DFT results

Li4Ca2ThAs4 (Immm)
functional: r2SCAN
effective hole mass parallel to b: 0.23 m₀
hole mass along the a-axis: 0.39 m₀
hole effective mass along c: 2.0 m₀